{"formula": "RbTlCu2F6", "sg": "I422", "case": "at 4 GPa", "xc": "PBEsol+DMFT", "largest lasting moment of a d shell in the paramagnet [μB]": 0.957, "largest instantaneous moment of a d shell [μB]": 0.979}
{"formula": "amorphous Sm0.6Ta0.4O1.9 on InP", "xc": "r²SCAN", "remark": "a learned potential made the glass; this method failed its lab check", "insulator density [g/cm³]": 7.444, "insulator's optical permittivity": 3.961}
{"formula": "Rb2CdO2", "sg": "Cm", "case": "no spin", "xc": "r²SCAN", "computed least direct gap [eV]": 0.31}
{"formula": "CrSi", "sg": "P213", "case": "dilute Ca solute", "xc": "r²SCAN", "remark": "it replaces Cr", "heat of solution at saturation [eV]": 3.12, "change of volume [Å³ per solute atom]": 17.2}
{"formula": "Al16Sn7VO32", "sg": "Cm", "xc": "r²SCAN", "remark": "the magnetic order is undecided", "largest atomic moment [μB]": 2.16, "magnetisation [T]": 0.05, "lead of parallel spins over the best other order [meV per magnetic atom]": 0.0}
{"formula": "KAg3SnSe4", "sg": "P-43m, no. 215", "xc": "PET-OMat-S (machine-learned potential)", "remark": "without LO-TO splitting", "highest zone-center phonon [cm-1]": 234}
{"formula": "Hf3Zr5N8", "sg": "P-1", "case": "neutral N vacancy (site 2 of 4), 32-atom cell, from the pure elements", "xc": "r2SCAN+SOC", "remark": "doubtful: it includes the strain energy of another functional's geometry", "formation energy [eV]": 3.52}
{"formula": "Mn2Al2Si", "sg": "P4/nmm", "case": "(112) surface", "xc": "r²SCAN", "surface energy [J/m2]": 1.52}
{"formula": "B2TeF6", "sg": "C2, no. 5", "xc": "HSE", "computed band gap [eV]": 2.03}
{"formula": "CaGeTe2", "sg": "R-3m, no. 166", "case": "under an applied pressure of 1 GPa", "xc": "DFT-LDA", "volume [Å³/atom]": 27.3}
{"formula": "HfSiS", "sg": "P4/nmm, no. 129", "xc": "r²SCAN", "density [g/cm³]": 7.96, "energy above competing phases [meV/atom]": -78, "cohesive energy [eV/atom]": 5.95, "states at Fermi level [per eV per atom]": 0.12}
{"formula": "Mg2AgGe", "sg": "P4/mmm, no. 123", "xc": "r²SCAN", "field gradient Vzz (Ge) [×10²¹ V/m²]": -2.31, "field gradient's asymmetry (Ge)": 0.00, "quadrupole coupling size (Ge) [MHz]": 10.9, "highest NQR line (Ge) [MHz]": 1.82}
{"formula": "hexagonal TiB2(0001)/orthorhombic Sb2S3(100)", "xc": "r2SCAN+rVV10", "shortest distance across [Å]": 2.33, "interface dipole [eV]": -0.537}
{"formula": "RbGdBeTe3", "sg": "Cmcm, no. 63", "xc": "r2SCAN+rVV10 shifted to the HSE06 gap", "computed onset above band gap [eV]": 0.18, "onset of direct absorption at 10 per μm [eV]": 2.64, "direct absorption at 589 nm [per μm]": 0.00, "efficiency of an ideal solar cell 0.5 μm thick by direct absorption [%]": 17.4}
{"formula": "LaTaO4", "sg": "P21, no. 4", "xc": "r²SCAN", "remark": "no self-trapped carrier was found", "electron self-trapping energy [eV]": 0.00}
{"formula": "PdAl2", "sg": "I4/mmm, no. 139", "xc": "r²SCAN", "absorption of a small sphere in water (400 to 700 nm) [μm²/μm³]": 13, "absorption of a small sphere in water (700 to 1350 nm) [μm²/μm³]": 4.0}